[r2SCAN meta-GGA] ScSbO4 (space group I41md): mean Bader charge (Sc) = 2.16 e, mean Bader charge (Sb) = 3.09 e, mean Bader charge (O) = -1.31 e